Calculated properties

formula & space group & system & functional & remark & calculated band gap [eV] & measured \\
\hline
Mg2PbSnTe4 & Pmm2 & - & DD-r²SCANH & - & 0.82 & - \\
antifluorite Mg2Sn & - & - & r²SCAN0 & - & 1.03 & band gap = 0.21 eV (antifluorite, 298 K) \\
tetragonal Ba2TaSnO6 & P4/mmm & [110] axis strained by +1.5%, remaining dimensions unchanged & r²SCAN+SOC & - & 0.00 & - \\
tetragonal NbRhAu & I4mm & - & revTPSS & - & 0.00 & - \\
LaAuGa2Al4 & P4/mmm & - & DFT-HSE06 & - & 0.00 & - \\
orthorhombic BAlAs2 & Pmm2 & +3% biaxial (001) strain at constant perpendicular cell length & DD-RSH-CAM & - & 0.98 & - \\
monoclinic double perovskite Sr2SmNbO6 & - & - & DFT-HSE06 & 4f levels left out & 4.80 & - \\
tetragonal AuAl8 & I4/mmm & - & DFT-HSE06 & - & 0.00 & - \\
tetragonal ordered La4Sb2.5As0.5 & I-4 & - & r²SCAN+rVV10 & - & 0.00 & - \\
(100)-oriented orthorhombic Mn3Si surface & Pmmn & 4.1 Å thick layer & DFT-HSE06 & - & 0.00 & bulk Mn3Si (Fm-3m): band gap = 0 eV (metallic, no gap) \\
orthorhombic Hf4SiC2 & Cmcm & - & DFT-r2SCAN & - & 0.00 & - \\
tetragonal Sc4MnAg3 & P4/mmm & - & DFT-r2SCAN & - & 0.00 & - \\